Simulation summary

[r²SCAN] hexagonal Ti₆Al₃C₂N [P6₃22], (0001)-plane biaxial strain: +0.75%: strain normal to the (0001) plane = -0.372 %
[rVV10] SnBi2Se2Te2 [R3m], +0.8% biaxial strain in the (0001) plane: strain normal to the (0001) plane = -0.925 %